Calculations on Sr₃Fe₂PbO₉ (space group P3̄m1) with HSE yield a magnetization M of 0.53 μB/atom.

Calculations on Ruddlesden–Popper Sr₃V₂O₇ (+3.6% [100] uniaxial strain) with GGA-PBEsol yield a magnetization M of 0.00 μB/atom.

With r2SCAN+rVV10, we obtain for Sr2CeNpS6 (space group P21/c) a magnetization M of 0.30 μB/atom.

With r2SCAN+rVV10, we obtain for In2Sn2S5 (space group P21/m) a magnetization M of 0.00 μB/atom.